First-principles data

According to r2SCAN+U, Cu2NiMn3(PO4)6 in P1 has a copper 3d occupation number per atom of 9.1, a Cu 3d-band center vs. VBM (occupied states) of -4.04 eV, a nickel 3d occupation number per atom of 8.2, a Ni 3d-band center vs. VBM (occupied states) of -1.64 eV, a manganese 3d occupation number per atom of 4.8 and a Mn 3d-band center vs. VBM (occupied states) of -4.81 eV.